| Crystal | Space group | Theory | Cohesive energy [eV per atom] |
|---|---|---|---|
| RuB2-type osmium diboride | - | r²SCAN+rVV10 | 7.29 |
| NaYbS2 | R-3m | r²SCAN | 4.16 |